DFT results

| formula | theory | −ε1/ε2 at 250 nm | R at 250 nm [%] | visible light transmission (VLT) at 10 nm film thickness [%] | reflectance contrast between polarisations at 250 nm [points] |
|---|---|---|---|---|---|
| 1T-ZrTe2 | r2SCAN | 0.09 | 44 | 61 | 3 |